LaSe (Fm-3m): theory against experiment

Heat capacity at 300 K: calculated: a learned potential, quasi-harmonic to first order, at constant pressure, without any electrons' part, on a structure that the potential relaxed and DFT didn't 49 J/(K mol LaSe) | measured: 11.757 cal/(mol K) (heat capacity, 298 K)